Simulation summary

Task: estimate the DFT (r2SCAN) result for O3Sc4 [I4/mmm].
Answer: volume of the conventional unit cell 180.5 Å³ and number of formula units Z 2

Q: What does DFT (r2SCAN) give for TiNbMoZn [P4mm]?
A: The unit cell volume (4 atoms) is 64.04 Å³ and the volume per atom is 16.01 Å³.

Q: What does optB88-vdW give for CdAlF5 [Immm]?
A: The conventional cell volume is 190.7 Å³, the number of atoms in the cell is 14 and the volume per atom is 13.62 Å³.

Q: What does DFT (r2SCAN) give for B6CdO18Pb8 [R-3]?
A: The unit cell volume (hexagonal axes) is 1528 Å³ and the number of atoms in the cell is 99.